When tetragonal InAlSn in P4/nmm is calculated with r2SCAN, the unit cell volume is 153.8 Å³ and the number of atoms in the cell is 6.

When AgC6N5H4 in P-1 is calculated with r2SCAN+rVV10, the cell volume is 329.6 Å³ and the number of atoms in the cell is 32.

When UPO4Cl in Cmcm is calculated with PBEsol, the volume of the conventional unit cell (28 atoms) is 424.9 Å³ and the volume per atom is 15.17 Å³.

We ran vdW-DF2 on half-Heusler DyNiSb and found that its unit-cell volume (Z = 4) is 278.8 Å³ and its volume per atom is 23.23 Å³.

We ran PBEsol on monoclinic Cd4ZnHgS3Te3 in Cm and found that its unit-cell volume (Z = 2) is 676.5 Å³.

We ran PBEsol on trigonal Sc2MnIr3 in P-3m1 and found that its unit cell volume (Z = 1) is 91.98 Å³ and its volume per atom is 15.33 Å³.

When orthorhombic Ag2HgSnSe2Te2 in Fmm2 is calculated with PBEsol, the volume of the unit cell (Z = 4) is 961.2 Å³.

We ran r2SCAN on tetragonal Mg4S2SeTe in I-42m and found that its unit cell volume is 416.7 Å³ and its number of formula units Z is 2.

We ran PBE on Dy7Co4InGe12 in P4/m and found that its cell volume (24 atoms) is 452.9 Å³ and its volume per atom is 18.87 Å³.

We ran r2SCAN+rVV10 on orthorhombic LiLuSiSe4 in Pmn21 and found that its cell volume is 343.3 Å³, its number of atoms in the cell is 14 and its volume per atom is 24.52 Å³.

When hexagonal HgZnSe2 in P63mc is calculated with Stillinger-Weber (force field), the cell volume (8 atoms) is 202.2 Å³.

We ran HSEsol on tetragonal Ca3MgRh4N4 in I4/mmm and found that its unit cell volume (Z = 2) is 357.4 Å³.

When rhombohedral TaNbC2 in R3m is calculated with HSE12, the volume of the unit cell (hexagonal axes) is 134.4 Å³ and the number of formula units Z is 3.

We ran r2SCAN+rVV10 on rhombohedral HfIrSiTe6 in R-3m and found that its volume of the unit cell (hexagonal axes) is 1509 Å³ and its number of atoms in the cell is 54.

When tetragonal Pt2ThSe4 in I41/a is calculated with r2SCAN+rVV10, the volume of the unit cell (28 atoms) is 640.4 Å³.

We ran r2SCAN on Ba2AuGa3Al4 in P-4m2 and found that its unit cell volume is 226.7 Å³, its number of formula units Z is 1 and its volume per atom is 22.67 Å³.

When tetragonal Cd4SnS5 in I4/mmm is calculated with PET-MAD-S 1.6 (machine-learned potential), the unit cell volume (20 atoms) is 418.5 Å³ and the volume per atom is 20.93 Å³.

When SiC2P4 in Pn-3m is calculated with PET-MAD-S 1.6 (machine-learned potential), the unit cell volume (14 atoms) is 701.1 Å³.

We ran optB88-vdW on monoclinic BaPtAs2 in P2/m and found that its volume of the unit cell is 102.6 Å³ and its number of formula units Z is 1.

When tetragonal CuMg12Ni4ScO18 in P4/nmm is calculated with r2SCAN+U, the unit cell volume is 681.1 Å³ and the number of atoms in the cell is 72.

We ran PET-MAD-S 1.6 (machine-learned potential) on Rb2CdF4 in I4/mmm and found that its unit cell volume (14 atoms) is 269.2 Å³.

We ran optB88-vdW on rhombohedral Sc2SeS in R3m and found that its volume of the conventional unit cell (hexagonal axes) is 228.9 Å³ and its number of atoms in the cell is 12.

When monoclinic Cu2Al2Te3S in C2 is calculated with PBEsol, the cell volume (16 atoms) is 389.3 Å³.

We ran HSE06 on cubic BaSrPdAg in F-43m and found that its unit cell volume is 486.2 Å³, its number of formula units Z is 4 and its volume per atom is 30.39 Å³.

We ran HSE06 on orthorhombic CaMgV4O10 in Amm2 and found that its unit cell volume is 430.1 Å³ and its number of atoms in the cell is 32.

We ran r2SCAN+D4 on orthorhombic Bi2TeS5 in Cmcm and found that its unit cell volume is 980.5 Å³ and its number of atoms in the cell is 32.

When cubic TiV3 in Fm-3m is calculated with r2SCAN, the unit cell volume (Z = 4) is 225.9 Å³.

We ran r2SCAN on monoclinic CaBaHfZrO6 in Pm and found that its conventional cell volume is 141.0 Å³ and its number of formula units Z is 1.

We ran r2SCAN on monoclinic Sn5SiC6 in Cm and found that its volume of the unit cell (Z = 2) is 368.9 Å³ and its volume per atom is 15.37 Å³.

When PtFe5 in Cmmm is calculated with EAM (force field), the volume of the unit cell (Z = 2) is 138.2 Å³.

We ran LDA on rhombohedral MgZn4Se3Te2 in R3m and found that its unit-cell volume (hexagonal axes, 30 atoms) is 746.4 Å³ and its volume per atom is 24.88 Å³.

We ran r2SCAN+rVV10 on monoclinic AgBi2SbO6 in P21/m and found that its unit cell volume is 290.2 Å³, its number of formula units Z is 2 and its volume per atom is 14.51 Å³.